Computed values

As22 Ba13 Si6 Sn8 [I4̄2m, tetragonal], Hᵢ defect, in the growth regime where the defect forms most readily; r²SCAN+rVV10 with HSE06 band edges; formation energy in the +1 charge state with the Fermi level at the valence band maximum 0.48 eV; formation energy in the -1 charge state with the Fermi level at the valence band maximum 1.93 eV
Ag3 Ni1 [Pm3̄m, cubic]; r²SCAN; lowest q = 0 optical phonon frequency ν_opt (minus sign if imaginary) 111.5 cm-1
GaAs₀.₁₈₇₅Sb₀.₈₁₂₅/In₀.₆₈₇₅Ga₀.₃₁₂₅As heterostructure, coherently strained to (001)-oriented InP; HSE06+SOC; electron barrier from GaAs₀.₁₈₇₅Sb₀.₈₁₂₅ into In₀.₆₈₇₅Ga₀.₃₁₂₅As -0.768 eV; hole barrier from GaAs₀.₁₈₇₅Sb₀.₈₁₂₅ into In₀.₆₈₇₅Ga₀.₃₁₂₅As 0.616 eV; calculated band gap of GaAs₀.₁₈₇₅Sb₀.₈₁₂₅ 0.630 eV; calculated band gap of In₀.₆₈₇₅Ga₀.₃₁₂₅As 0.477 eV
MgNiIn [Fddd]; r²SCAN; formation enthalpy -0.22 eV/atom
Al1 Mg2 O8 Sc3 [R3̄m, rhombohedral]; r²SCAN; V/N 11.3 Å³/atom
hafnium molybdate [P3̄1c, trigonal]; r²SCAN+rVV10; single-layer thickness (outermost atoms, center to center) 6.89 angstrom; lattice strain on going from bulk to free-standing monolayer -1.7 %; bulk interlayer spacing 5.70 angstrom; shortest interlayer contact 2.87 angstrom
Mn2RhSe4 [Cm]; r²SCAN; average partial charge on manganese by Bader partitioning 1.16 e; average partial charge on rhodium by Bader partitioning 0.36 e; average partial charge on selenium by Bader partitioning -0.67 e
Ba16 Cu15 Ga1 O24 [Cm, monoclinic]; r²SCAN; formation enthalpy -1.84 eV/atom